[DFT (r2SCAN)] erbium titanate pyrochlore: unit-cell volume = 1008 Å³, number of formula units Z = 8, volume per atom = 11.46 Å³
[DFT-PBEsol] Y2Sc4InN7 [#107]: unit-cell volume (Z = 2) = 346.4 Å³